Computed values

HISS run on AgCu₅ (110) (space group P4/mmm), thickness t = 7.5 Å (remark: doubtful: it includes the strain energy of another functional's geometry) finished: surface formation energy = 1.2 J/m2
DFT-r2SCAN run on Mg₂AgBi (space group P4/mmm) finished: N(E_F) including spin-orbit coupling = 0.29 per eV per atom
DFT-r2SCAN run on SmMn₆Ge₆ (space group P6/mmm) finished: V_zz(Mn) = -3.93 ×10²¹ V/m², EFG asymmetry parameter η at the Mn site = 0.72, Mn quadrupolar coupling magnitude = 31.4 MHz, highest Mn NQR frequency = 8.69 MHz
r2SCAN+rVV10 run on Cu₆NbWTe₈ (space group P4̄m2) finished: g(E_F) = 0.32 per eV per atom